First-principles data

BaTiO3 [C2221], Cl on O's site, site 4b at 0 0.52 0.25 by DD-RSH-CAM (remark: further charges may be stable) => transition level above valence band (+1/0) 3.91 eV
Cl1 F6 Na3 Sn2 [No. 167] by DFT-r2SCAN => mean on site force constant (Na) 56 N/m, mean on site force constant (Sn) 195 N/m, mean on site force constant (Cl) 27 N/m, mean on site force constant (F) 93 N/m
Ba2 O7 Sr2 [No. 83] by DFT-HSE06 => theoretical band gap 4.2 eV
Ca1 P2 Pt4 [No. 136] by DFT-r2SCAN => field gradient Vzz (Ca) 2.31 ×10²¹ V/m², field gradient's asymmetry (Ca) 0.71, quadrupole coupling size (Ca) 2.28 MHz, highest NQR line (Ca) 0.462 MHz, field gradient Vzz (P) -0.58 ×10²¹ V/m², field gradient's asymmetry (P) 0.09
B1 ScSb by DFT-r2SCAN => net magnetic moment 0.0 μB per atom
La2 P3 Rh4 Zn1 [No. 115] by DFT-r2SCAN => mean Bader charge (La) 1.59 e, mean Bader charge (Rh) -0.48 e, mean Bader charge (Zn) 0.32 e, mean Bader charge (P) -0.52 e
N1 Sb1 Zr3 [No. 63] by DFT-r2SCAN => elastic constant (C44) 67.3 GPa, elastic constant (C55) 92.9 GPa, elastic constant (C66) 110 GPa
Au3 Ta1 Te4 [No. 215] by r2SCAN + spin-orbit coupling => r2SCAN gap with the coupling 1.29 eV
amorphous Al61Mg17Ge14Si8 oxide by r2SCAN+rVV10 (remark: a learned potential made the glass; this method failed its lab check; its conductivities tend to be low) => Allen-Feldman thermal conductivity (600 K) 1.51 W/(m K)
Hg1 K2 Se4 Sn1 [No. 121], +1.5% biaxial strain in the (001) plane by DFT-HSE06 (remark: without LO-TO splitting) => highest zone-center phonon frequency 243 cm⁻¹
Nb3Cl8 [P-3m1] by r2SCAN+rVV10 => field gradient Vzz (Nb) 2.38 ×10²¹ V/m², field gradient's asymmetry (Nb) 0.87, quadrupole coupling size (Nb) 18.4 MHz, highest NQR line (Nb) 2.87 MHz
CaZn2P2 [P-3m1] by optB88-vdW => theoretical band gap 0.9 eV
C13H9Cl2N5 [No. 2] by DFT-HSE06 => theoretical band gap 4.1 eV
yttrium aluminum garnet (Y3Al5O12), Cu(Y) center, in the growth that favours it most by r2SCAN with HSE06 band edges => formation energy with Fermi level in mid gap 1.45 eV
Hg2 I6 Pb1 [No. 15] by DFT-HSE06 => theoretical least direct gap 2.76 eV
Cr1 Mn2 Nb3 Si3 [No. 38], double counting: fixed, bands: r2scan, kelvin: 600 by r2SCAN+DMFT at 600 K with a fixed double counting => magnetic ions' share of the states at the poorer edge of the gap by DMFT, taken as 0 if there is no gap or a wide band sets it 0.00 %
B1 Pt2 Sr1 [No. 153], Cl(B) center, 1 in 9 by DFT-PBEsol => density of states within about 0.4 eV of the Fermi level 0.320 states/eV per atom
Ni12 Sn3 Ti1 [No. 123] by DFT-r2SCAN => mean Bader charge (Ti) 1.46 e, mean Bader charge (Ni) -0.26 e, mean Bader charge (Sn) 0.57 e
Zn3InAlO6 [R3m] by DFT-r2SCAN => largest acousto-optic figure of merit for longitudinal sound 1.44 10⁻¹⁵ s³/kg, largest Brillouin figure n⁷p²/ρv 28.8 10⁻⁹ m² s/kg, change of the mean refractive index with pressure -2.45 10⁻³ per GPa, largest stress-optic coefficient 5.07 per TPa
Al1 Mg1 Rh1 Zr1 [No. 216] by B3LYP => volume 17 Å³ per atom
As2 Lu1 P1 [No. 6], on the lattice of LaAs2P by DFT-r2SCAN => density of states within about 0.2 eV of the Fermi level 0.048 states/eV per atom
Al1 Au1 Hf1 [No. 216] by DFT-r2SCAN => volume 20 Å³ per atom
Ag5 Al3 [No. 123] by DFT-r2SCAN => lattice constant a 6.041 Å, lattice constant c 3.578 Å, density 7.888 g/cm³, mean distance to the nearest neighbour 2.764 Å
Ta2BSb [P63/mmc] by DFT-r2SCAN => states at Fermi level with spin-orbit coupling 0.24 per eV per atom
YMg2Au8 [C2/m] by DFT-r2SCAN => formation energy -0.5 eV per atom
As2 Ba2 Zn1 [No. 72] by r2SCAN+rVV10 => vibrational free energy (50 K) 20 meV/atom, vibrational free energy (100 K) 13 meV/atom, vibrational free energy (200 K) -14 meV/atom, vibrational free energy (298 K) -53 meV/atom, vibrational free energy (600 K) -218 meV/atom, vibrational free energy (1000 K) -495 meV/atom
Ba3 Bi3 Ca2 [No. 193] by r2SCAN+rVV10 => states at Fermi level with spin-orbit coupling 0.011 per eV per atom
Ga2 Mg1 Ru2 [No. 127] by DFT-r2SCAN => bulk modulus 165 GPa
Cr9 Ta4 [No. 166] by DFT-r2SCAN => shear modulus 93.0 GPa, Young's modulus 245 GPa, Poisson ratio 0.32, density 11.1 g/cm³, hydrostatic bulk modulus 221 GPa, universal anisotropy index 0.11
Sr2NbO4 [I4/mmm] by DFT-r2SCAN => net magnetic moment 0.0 μB per atom
Ag3 Ge4 In1 Sr2 [No. 115] by DFT-r2SCAN => resistivity times mean free path along worst axis 65.2 ×10⁻¹⁶ Ω m²
langasite-type Ca3Ga3NbSi2O14 by DFT-r2SCAN => electron Frohlich coupling 6.85, mean longitudinal polar phonon 49 meV